Cd4SSeTe2 in P-42m by PBEsol -> unit cell volume 240.7 Å³, number of formula units Z 1
tetragonal BaZnSb2O5 in I-4c2 by r2SCAN -> unit-cell volume 1402 Å³, number of formula units Z 8
triclinic Pd30Rh6Te23 in P1 by r2SCAN -> cell volume V (59 atoms) 1261 Å³, volume per atom 21.38 Å³
monoclinic Pd2BiSbAs2 in P2_1 by PET-OMat-S (machine-learned potential) -> conventional cell volume 261.1 Å³, number of formula units Z 2, volume per atom 21.76 Å³
rhombohedral Na2F3 in R-3c by PBEsol -> unit cell volume (hexagonal axes) 423.8 Å³, number of formula units Z 6, volume per atom 14.13 Å³
triclinic BaAgO4 in P-1 by r2SCAN -> cell volume 189.7 Å³, number of formula units Z 2, volume per atom 15.81 Å³
monoclinic BiHg4S2Cl5 in P2_1 by r2SCAN+rVV10 -> cell volume V (Z = 2) 673.4 Å³, volume per atom 28.06 Å³
orthorhombic SrHF in Pnma by optB86b-vdW -> unit cell volume 182.8 Å³, number of formula units Z 4, volume per atom 15.23 Å³